DFT results

HSE06 predicts that Ba3Ti2SnO9 (Cmm2, #35) (uniaxial strain ∥ [010]: +2.4%) has a theoretical lowest direct bandgap of 3.916 eV.